{"compound": "Ca5P3F", "space_group": "P63/mcm", "system": "electrons", "method": "r2SCAN + spin-orbit coupling", "remark": "The undoped crystal's own electrons and holes change the coefficient by 10 μV/K or more up to 10¹⁸ per cm³ at 900 K, and the second set's often at heavier doping and lower temperature too. Those values hang on the gap, and on giving electrons and holes the same relaxation time. r2SCAN usually makes a gap too narrow. HSE06 gives these bands a gap of 1.33 eV", "Seebeck coefficient at 300 K and a carrier concentration of 1e+18 cm⁻³ [μV K⁻¹]": -638, "Seebeck coefficient at 300 K and a carrier concentration of 1e+19 cm⁻³ [μV K⁻¹]": -440, "Seebeck coefficient at 300 K and a carrier concentration of 1e+20 cm⁻³ [μV K⁻¹]": -246, "Seebeck coefficient at 300 K and a carrier concentration of 1e+21 cm⁻³ [μV K⁻¹]": -73}
{"compound": "SrBaNF", "space_group": "R3m", "system": "electron transport", "method": "r2SCAN + spin-orbit coupling", "Seebeck coefficient at 300 K and a carrier concentration of 1e+18 cm⁻³ [μV K⁻¹]": -500, "Seebeck coefficient at 300 K and a carrier concentration of 1e+19 cm⁻³ [μV K⁻¹]": -316, "Seebeck coefficient at 300 K and a carrier concentration of 1e+20 cm⁻³ [μV K⁻¹]": -171, "Seebeck coefficient at 300 K and a carrier concentration of 1e+21 cm⁻³ [μV K⁻¹]": -57}